Calculated properties

monoclinic Rb<sub>2</sub>Tl<sub>3</sub>Hf<sub>2</sub>F<sub>13</sub> (space group C2/m); DFT-PBE; unit cell volume 792.4 Å³; number of atoms in the cell 40
orthorhombic Cd<sub>5</sub>ZnP<sub>2</sub>Bi<sub>2</sub> (space group Cmmm); PET-OMat-S (machine-learned potential); unit cell volume (20 atoms) 581.8 Å³
PtPdSi4 (space group P4/mmm); DFT-PBEsol; unit cell volume (6 atoms) 95.30 Å³
tetragonal MgZnTe<sub>2</sub> (space group P-4m2); r2SCAN+rVV10; unit cell volume 122.8 Å³; number of formula units Z 1; volume per atom 30.70 Å³